DFT results

L12 Pt₃Al, (001) biaxial strain, ε_∥ = -3.6%, ε_⊥ = 0
functional: GGA-PBEsol
lowest zone-center optical phonon frequency (negative if imaginary): 122.4 1/cm

B2 O6 Si1 Sr1 (#148)
functional: r²SCAN
average on-site IFC (Sr): 114 N/m
average on-site IFC (Si): 465 N/m
average on-site IFC (B): 640 N/m
average on-site IFC (O): 383 N/m

BaSrIn4 (P-6m2)
functional: r²SCAN
Re ε_r at 633 nm wavelength: -12
imaginary part of the dielectric function at 633 nm: 31

Fe6 Ir1 Rh1 (#123)
functional: r²SCAN
Rh-site V_zz: 0.14 ×10²¹ V/m²
η_Q(Rh): 0.00

In5 Mg1 Te8 (#5)
functional: r2SCAN+rVV10
C55: 5.5 GPa
C66: 10.0 GPa
C25: 0.2 GPa

Ca1 F8 Li2 Zr1 (#82)
functional: HSE
calculated bandgap: 8.6 eV

Cl1 K1 O2 Se1 (#11)
functional: HSE
lowest zone-center optical phonon frequency (negative if imaginary): 29.76 1/cm

Li2TeCl6 (P-31c)
functional: HSE12
remark: doubtful: it includes the strain energy of another functional's geometry
energy relative to the P3̄1m ordering with 67% unlike pairs: -0.467 meV per atom

La1 O6 Sr2 Ta1 (#148)
functional: GGA-PBEsol
lowest zone-center optical phonon frequency (negative if imaginary): 77.79 1/cm
mean electronic dielectric constant ε_∞: 4.477
directionally averaged long-wavelength refractive index: 2.116
birefringence Δn (n_e − n_o): -0.025

Ca24 Mg7 O32 Pd1 (#12)
functional: PBE0
calculated bandgap: 3.4 eV

Al1 F6 La1 (#225)
functional: r2SCAN with spin–orbit coupling
split-off energy Δ_so: 0.032 eV
spin-splitting energy ΔE (VB): 0.00 meV
spin-splitting parameter α of the valence band: 0.00 eV Å
magnitude of the conduction-band spin splitting: 0.00 meV
conduction-band spin-splitting constant α: 0.00 eV Å

BeTe(100) (F4̄3m)/MgGeP₂(001) (I4̄2d) stack, fit 2
functional: r2SCAN+rVV10 with dielectric-dependent hybrid r2SCAN band edges
remark: not checked against measurements
valence band offset E_v(BeTe) − E_v(MgGeP₂): 0.65 eV
conduction band offset E_c(BeTe) − E_c(MgGeP₂): 1.11 eV

Ba2NbWO6 (Fm-3m)
functional: r2SCAN+U
bandgap pressure coefficient α_P: -30.2 meV/GPa
calculated dE_g/d ln V: 5.17 eV
calculated V(∂E_g^dir/∂V): 3.94 eV
logarithmic volume derivative of the magnetic moment: 0.50
B: 171 GPa

Au1 Pt2 W1 (#123)
functional: r²SCAN
W 5d orbital occupancy per atom: 4.9
mean energy of the filled tungsten 5d states measured from the Fermi level: -3.50 eV
Pt 5d orbital occupancy per atom: 8.9
mean energy of the filled platinum 5d states measured from the Fermi level: -3.89 eV
Au 5d orbital occupancy per atom: 9.7
mean energy of the filled gold 5d states measured from the Fermi level: -4.18 eV

C₁₇H₁₆AgClN₂ (#2)
functional: HSE
calculated minimum direct energy gap: 4.54 eV
calculated E_g (with SOC): 4.50 eV

wurtzite copper hydride
functional: r2SCAN+D3
B_0: 127 GPa
expt.: bulk modulus 72.5 GPa (298 K, DAC XRD compression)